First-principles data

| formula | space group | functional | result |
|---|---|---|---|
| rhombohedral ClH2Y | No. 166 | r2SCAN+D4 | conventional cell volume (hexagonal axes, Z = 6) 347.0 Å³ |
| monoclinic Cu2Pd3Pt7 | No. 10 | DFT (r2SCAN) | volume of the unit cell 178.8 Å³; number of atoms in the cell 12; volume per atom 14.90 Å³ |